Formula; Symmetry; Functional; Permittivity at 633 nm (ε1); Permittivity at 633 nm (ε2)
Pt2Cu3Zn3; Pmmm; r2SCAN; -11; 12
Ta5RhPt4; P4/mmm; r2SCAN; -3.5; 32
SrNiPd2Ga4; R-3m; r2SCAN; -1.5; 11
VMo2Cr; P4/mmm; r2SCAN; 0.29; 36
RuRhPt2; I-4m2; r2SCAN; -30; 33
Sc3PbB; Pm-3m; r2SCAN; 8.3; 19